First-principles data

Calculations on Er2WO6 (P2/c) with DFT (r2SCAN) (remark: 4f levels left out) yield a band gap pressure coefficient of 8.8 meV/GPa, a theoretical bandgap volume deformation potential αV of -1.55 eV, a theoretical direct band gap deformation potential ∂Eg,dir/∂ln V of -1.70 eV and a modulus of hydrostatic compression of 176 GPa.
With r2SCAN+rVV10, we obtain for MnH2Se2 (C2/m) an imaginary part of the interband dielectric function at 0.5 eV of 0.01, an imaginary part of the interband dielectric function at 0.75 eV of 4.4, an imaginary part of the interband dielectric function at 1 eV of 8.8, an imaginary part of the interband dielectric function at 1.25 eV of 13, an imaginary part of the interband dielectric function at 1.5 eV of 16 and an imaginary part of the interband dielectric function at 2 eV of 7.8.
With r2SCAN+rVV10, we obtain for monoclinic C3H5AgOS2 (P2_1/c) a highest phonon frequency ω_max of 3148 cm-1, an average phonon frequency ⟨ω⟩ of 983 cm-1, a ΘD from the first moment of the phonon DOS of 1885 K, a largest gap in the vibrational density of states (VDOS) of 1513 cm-1, a zero-point vibrational energy (ZPVE) of 182.8 meV per atom and a cv at 298 K of 0.626 J g⁻¹ K⁻¹.
With DFT (r2SCAN), we obtain for tetragonal Ba2MgAgAu (P4/nmm) (remark: metallic, and in good metals electrons carry most of the heat) a K/μ of 2.26, a longitudinal acoustic velocity of 2.62 km/s, a shear sound velocity of 1.38 km/s, a Debye velocity of 1.54 km/s, a θ_Debye of 141 K and a minimum phonon thermal conductivity of 0.28 W m-1 K-1.
With r2SCAN with HSE06 band edges, we obtain for the PdH–4H-SiC(0001) interface (remark: this method failed its lab check) a Schottky barrier height for electrons of 1.86 eV and a Schottky barrier height for holes of 1.27 eV.
With r2SCAN+rVV10, we obtain for defect chalcopyrite cadmium indium telluride (T/K = 300) an intragranular κ_lat along the a axis (grain size 100 nm) of 1.6 W m-1 K-1, a lattice thermal conductivity along the b axis within a single 100 nm grain of 1.6 W m-1 K-1 and a κL along c in a single 100 nm grain of 1.7 W m-1 K-1.
With DFT (r2SCAN), we obtain for monoclinic Ho2Co3Si5 (C2/c) an elastic constant C44 of 102 GPa, an elastic constant C55 of 83.9 GPa, an elastic constant C66 of 116 GPa, an elastic constant C15 of 12.5 GPa, an elastic constant C25 of 1.4 GPa and an elastic constant C35 of 6.2 GPa.
Calculations on tetragonal La2PTe (P4/mmm) with HISS+SOC yield a density of states within about 0.2 eV of the Fermi energy of 0.282 states/eV per atom and a Fermi-surface average of vF of 8.811 10⁵ m/s.
Calculations on rhombohedral NiMn3O8 (R-3m) with r2SCAN+U yield a largest sphere-integrated spin magnetic moment of 2.69 Bohr magnetons.
Calculations on hole-type charge carriers in orthorhombic C4H14F5InN2 (Ibam) with r2SCAN + spin-orbit coupling (remark: The holes are so heavy that they may hop rather than move in bands, which the calculation assumes) yield a (S²σ/τ)_max at T = 300 K of 10 ×10¹⁰ W/(m K² s), a (S²σ/τ)_max at T = 600 K of 12 ×10¹⁰ W/(m K² s) and a (S²σ/τ)_max at T = 900 K of 11 ×10¹⁰ W/(m K² s).
Calculations on 9R perovskite barium metasilicate (-0.75% equibiaxial strain in (0001)) with DFT (r2SCAN) yield an effective mass of electrons of 0.43 m_0.
With r2SCAN with HSE06 band edges, we obtain for the O_{i} defect in rhombohedral BaZr(BO3)2 (barium zirconium borate) (R-3) (remark: further charges may be stable) a transition level (0/2-) above Ev of 2.08 eV and a transition level (0/2-) below Ec of 3.98 eV.
With DFT-PBEsol, we obtain for a monoclinic CsRbSb2S4(100) slab (C2) (7.9 Å thin film) an E_vac − E_CBM of 2.19 eV.
Calculations on monoclinic NaLi6IrO6 (C2/m) with DFT (r2SCAN) yield an energy above hull (E_hull) of 34 meV per atom, a crystal binding energy relative to isolated atoms of 4.21 eV/atom, a ρ of 4.55 g/cc and an E_form (SOC) of -1.737 eV/atom.
With r2SCAN+U+rVV10, we obtain for CsTiSn2Cl8 (P-1) an on-site magnetic moment m_Ti of 0.81 Bohr magnetons.
With r2SCAN+U, we obtain for monoclinic Na3TiV2O6 (C2/m) an average net Bader charge per Na atom of 0.86 e, an average net Bader charge per Ti atom of 2.33 e, an average net Bader charge per V atom of 1.72 e and an average net Bader charge per O atom of -1.39 e.
With DFT (r2SCAN), we obtain for kappa-carbide Co3AlC an on-site magnetic moment m_Co of 0.99 Bohr magnetons and an on-site magnetic moment m_Al of -0.05 Bohr magnetons.
With r2SCAN+rVV10, we obtain for monoclinic In2Se5 (Cc) an energy above hull (E_hull) of 19 meV per atom, a crystal binding energy relative to isolated atoms of 3.15 eV/atom and a ρ of 5.35 g/cc.
With r2SCAN+rVV10, we obtain for rhombohedral K8At5Br3 (R-3m) a ΔEf of -1.66 eV/atom.
With DFT (r2SCAN), we obtain for hexagonal Y5Pb3 (P6_3/mcm) (remark: metallic, and in good metals electrons carry most of the heat) a K/μ of 1.42, a longitudinal acoustic velocity of 4.01 km/s, a shear sound velocity of 2.42 km/s, a Debye velocity of 2.68 km/s, a θ_Debye of 258 K and a minimum phonon thermal conductivity of 0.52 W m-1 K-1.
With DFT (r2SCAN), we obtain for cubic NdMgNi4 (F-43m) an elastic constant C11 of 186 GPa, an elastic constant C12 of 95.8 GPa and an elastic constant C44 of 62.5 GPa.
Calculations on Y6UO12 (R-3) (at 300 K) with DFT (r2SCAN) yield a frequency below which phonons contribute 50% of κL in 100 nm grains of 71 cm-1 and a frequency below which phonons contribute 90% of κL in 100 nm grains of 255 cm-1.
Calculations on trigonal SnZrSe3Te (P3m1) with r2SCAN+rVV10 yield a min. optical phonon freq. at Γ (imag. as negative) of 22.69 cm-1.
With hybrid DFT (HSE06), we obtain for monoclinic Ca4Bi3SbO14 (C2/m) a theoretical band gap of 2.02 eV.
With DFT-PBEsol, we obtain for hexagonal CaNiSi2 (P6_3/mmc) a min. optical phonon freq. at Γ (imag. as negative) of 91.53 cm-1, a phonon contribution to the basal-plane electrical resistivity at 300 K of 15.40 micro-ohm cm, a c-axis resistivity due to electron-phonon scattering at 300 K of 13.95 micro-ohm cm, an electron-phonon coupling strength λ of 0.312 and a mean free path of electrons at 300 K of 10.11 nm.
With MACE-MPA-0 (machine-learned potential), we obtain for CaSc2Pt3 (P4/mmm) (+1.5% uniaxial strain along [001]) a strain energy per atom of 1.309 meV per atom and a tension-positive uniaxial stress of 1.458 GPa.
With r2SCAN+rVV10, we obtain for orthorhombic Fr2Ni3Te4 (Fmmm) an effective mass of electrons of 0.73 m_0.
Calculations on KPdBrF2 (Cmcm) with DFT (r2SCAN) yield a small-sphere absorption in water over the 400–700 nm range of 58 μm²/μm³ and a small-sphere absorption in water over the 700–1350 nm range of 5.6 μm²/μm³.
With DFT (r2SCAN), we obtain for tetragonal Fe4Al3B2 (P4/mmm) an incompressibility of 188 GPa.
With DFT (r2SCAN), we obtain for rhombohedral CaCuZn2 (R3m) a resistivity ρ at 300 K of 11.6 micro-ohm cm.
With r2SCAN + spin-orbit coupling, we obtain for hexagonal YPt2B (P6_222) (remark: The undoped crystal's own electrons and holes change the coefficient by 10 μV/K or more up to 10²¹ per cm³ at 300 K, up to 10²¹ at 600 K and up to 10²¹ at 900 K, and the second set's often at heavier doping and lower temperature too. Those values, of which some even have their sign reversed, hang on the overlap, and on giving electrons and holes the same relaxation time. r2SCAN can close a real gap. HSE06 gives these bands no gap) a Seebeck coefficient Sa of the undoped material at 300 K of -5 μV K⁻¹, a Seebeck coefficient Sa of the undoped material at 600 K of -19 μV K⁻¹, a Seebeck coefficient Sa of the undoped material at 900 K of -37 μV K⁻¹, a Sc (undoped, 300 K) of -12 μV K⁻¹, a Sc (undoped, 600 K) of -18 μV K⁻¹ and a Sc (undoped, 900 K) of -22 μV K⁻¹.
With r2SCAN+rVV10, we obtain for trigonal In3BN3Sb (P3m1) a density of states within about 0.2 eV of the Fermi energy of 0.148 states/eV per atom.